Simulation summary

r2SCAN+rVV10 run on WMoTe3Se (No. 187) finished: E_above_hull = 34 meV per atom, crystal binding energy relative to isolated atoms = 4.40 eV atom⁻¹, theoretical density = 8.44 g/cm³, formation energy E_f calculated with spin–orbit coupling (SOC) = -0.283 eV atom⁻¹
r²SCAN run on Rb2BaZn2O4 (No. 12) finished: E_above_hull = 41 meV per atom, crystal binding energy relative to isolated atoms = 3.74 eV atom⁻¹, theoretical density = 4.86 g/cm³
r²SCAN run on Ba2NbSbO6 (Pmmn) finished: E_above_hull = 90 meV per atom, crystal binding energy relative to isolated atoms = 5.71 eV atom⁻¹, theoretical density = 5.99 g/cm³, formation energy E_f calculated with spin–orbit coupling (SOC) = -2.692 eV atom⁻¹
r²SCAN run on K3Yb(SO4)3 (Cc) finished: E_above_hull = 0.0 meV per atom, crystal binding energy relative to isolated atoms = 4.62 eV atom⁻¹, theoretical density = 3.33 g/cm³, formation energy E_f calculated with spin–orbit coupling (SOC) = -2.127 eV atom⁻¹
r²SCAN run on Rb2Pd3HfS6 (Fmmm) finished: E_above_hull = 0.0 meV per atom, crystal binding energy relative to isolated atoms = 4.32 eV atom⁻¹, theoretical density = 4.85 g/cm³, formation energy E_f calculated with spin–orbit coupling (SOC) = -1.165 eV atom⁻¹
r²SCAN run on Ba5Sb2O10 (No. 36) finished: E_above_hull = 0.0 meV per atom, crystal binding energy relative to isolated atoms = 5.10 eV atom⁻¹, theoretical density = 6.21 g/cm³, formation energy E_f calculated with spin–orbit coupling (SOC) = -2.529 eV atom⁻¹
r2SCAN+rVV10 run on Fr2KH3 (No. 71) finished: E_above_hull = 23 meV per atom, theoretical density = 4.62 g/cm³, formation energy E_f calculated with spin–orbit coupling (SOC) = -0.235 eV atom⁻¹
r2SCAN+rVV10 run on Tl3Bi3ZrSe8 (No. 166) finished: E_above_hull = 17 meV per atom, crystal binding energy relative to isolated atoms = 3.52 eV atom⁻¹, theoretical density = 7.16 g/cm³, formation energy E_f calculated with spin–orbit coupling (SOC) = -0.616 eV atom⁻¹
r2SCAN+U+rVV10 run on CdMnInBr5 (No. 15) finished: E_above_hull = 72 meV per atom, theoretical density = 4.46 g/cm³
r2SCAN+rVV10 run on Sr2GeCl6 (No. 14) finished: E_above_hull = 46 meV per atom, crystal binding energy relative to isolated atoms = 3.99 eV atom⁻¹, theoretical density = 3.27 g/cm³
r2SCAN+U+rVV10 run on CsCoMnCl6 (No. 5) finished: E_above_hull = 63 meV per atom, theoretical density = 2.88 g/cm³
r2SCAN+rVV10 run on LiCuPa2Se6 (No. 1) finished: E_above_hull = 91 meV per atom, crystal binding energy relative to isolated atoms = 4.79 eV atom⁻¹, theoretical density = 6.42 g/cm³, formation energy E_f calculated with spin–orbit coupling (SOC) = -1.232 eV atom⁻¹
r2SCAN+rVV10 run on C6H13N15O5 (No. 2) finished: E_above_hull = 306 meV per atom, crystal binding energy relative to isolated atoms = 4.37 eV atom⁻¹, theoretical density = 1.82 g/cm³
r2SCAN+U run on Li4CoF6 (No. 63) finished: E_above_hull = 37 meV per atom, theoretical density = 3.46 g/cm³
r2SCAN+U run on Cu2Co3O8 (No. 2) (remark: One compound that might be among its lowest competing phases, Cu5Co19O32 (structure by analogy, space group R3m, with 56 atoms in its primitive cell), went uncalculated, so the energy above the hull may be too low) finished: E_above_hull = 79 meV per atom
r²SCAN run on Sr2Ga2F10·H2O (No. 64) finished: E_above_hull = 0.0 meV per atom, crystal binding energy relative to isolated atoms = 4.59 eV atom⁻¹, theoretical density = 4.26 g/cm³
r²SCAN run on K4CaF6 (No. 167) finished: E_above_hull = 29 meV per atom, crystal binding energy relative to isolated atoms = 4.24 eV atom⁻¹, theoretical density = 2.62 g/cm³
r²SCAN run on RbHg(OCN)3 (No. 62) finished: E_above_hull = 188 meV per atom, crystal binding energy relative to isolated atoms = 4.89 eV atom⁻¹, theoretical density = 3.55 g/cm³, formation energy E_f calculated with spin–orbit coupling (SOC) = -0.626 eV atom⁻¹
r2SCAN+rVV10 run on Cs2SbAs (Imm2) finished: E_above_hull = 58 meV per atom, crystal binding energy relative to isolated atoms = 2.42 eV atom⁻¹, theoretical density = 4.73 g/cm³, formation energy E_f calculated with spin–orbit coupling (SOC) = -0.566 eV atom⁻¹
r²SCAN run on K4TlPu3O12 (No. 69) finished: E_above_hull = 41 meV per atom, crystal binding energy relative to isolated atoms = 4.82 eV atom⁻¹, theoretical density = 6.45 g/cm³, formation energy E_f calculated with spin–orbit coupling (SOC) = -2.414 eV atom⁻¹
r2SCAN+U run on V3Si2O8 (No. 7) finished: E_above_hull = 26 meV per atom, theoretical density = 4.25 g/cm³
r2SCAN+rVV10 run on CsCeAgS3 (No. 63) finished: E_above_hull = 0.0 meV per atom, crystal binding energy relative to isolated atoms = 4.47 eV atom⁻¹, theoretical density = 4.81 g/cm³
r²SCAN run on RaZrN2 (No. 129) finished: E_above_hull = 0.0 meV per atom, crystal binding energy relative to isolated atoms = 5.61 eV atom⁻¹, theoretical density = 7.51 g/cm³, formation energy E_f calculated with spin–orbit coupling (SOC) = -1.430 eV atom⁻¹
r2SCAN+rVV10 run on C22H32N2O5 (No. 1) finished: E_above_hull = 123 meV per atom, crystal binding energy relative to isolated atoms = 4.67 eV atom⁻¹, theoretical density = 1.29 g/cm³